Computed values

tetragonal Pd5Ge2 (P4/mmm); r2SCAN; unit-cell volume: 107.8 Å³; number of formula units Z: 1
skippenite (Bi2TeSe2) (R-3m); r2SCAN+D4; unit-cell volume (hexagonal axes): 468.8 Å³; number of atoms in the cell: 15
orthorhombic GeO2 (germanium oxide) (Ama2); r2SCAN; unit-cell volume: 392.3 Å³; number of atoms in the cell: 24
rhombohedral Zn3TeO6 (trizinc tellurate) (R3); SevenNet-l3i5 (machine-learned potential); unit-cell volume (hexagonal axes, Z = 3): 337.5 Å³; volume per atom: 11.25 Å³
orthorhombic YCoSi2 (Cmcm); r2SCAN; unit-cell volume: 257.6 Å³; number of formula units Z: 4; volume per atom: 16.10 Å³
trigonal HgZn2SeTe2 (P3m1); r2SCAN; unit-cell volume: 172.8 Å³; number of atoms in the cell: 6; volume per atom: 28.80 Å³
germanium-IV; r2SCAN; unit-cell volume: 338.2 Å³; number of atoms in the cell: 16
monoclinic W4SeTe7 (Cm); rev-vdW-DF2; unit-cell volume (24 atoms): 621.4 Å³
orthorhombic SrScAgSSe2 (Cmcm); PBEsol; unit-cell volume: 529.5 Å³; number of formula units Z: 4
monoclinic CuInBr4 (C2/m); SevenNet-l3i5+D3(BJ) (machine-learned potential); unit-cell volume (12 atoms): 321.5 Å³
orthorhombic ZrGeSi2O8 (Imm2); PBE; unit-cell volume: 237.0 Å³; number of formula units Z: 2
trigonal SrMg2P2 (P-3m1); PET-MAD-S 1.6+D3(BJ) (machine-learned potential); unit-cell volume (5 atoms): 113.8 Å³